crystal, space group, case, lab value, theory, theoretical band gap [eV]
cubic calcium fluoride, -, -1.5% uniaxial strain along [110], unstrained CaF2 (Fm-3m): band gap = 11.92 eV, GLLB-SC, 13.01
Sc4CdCu2Zn, "R-3m, rhombohedral", "+1.5% biaxial strain in the (0001) plane, other dimensions held", -, LDA, 0.00
ZnSn, P-6m2, -, -, HSE06, 0.00
InGaAl4N2As4, "Cm, monoclinic", -, -, r²SCAN, 0.00
C2HCl5, "P2_1/c, monoclinic", -, -, HSE06, 6.18
CuAgS2C2O6F6, "R3, rhombohedral", -, -, HSE06+D3(BJ), 3.91
Pb3Mg3S2Se4, "P-3m1, trigonal", -, -, HLE16, 1.52
SrBON, "P2_1/c, monoclinic", -, -, HSE06, 4.77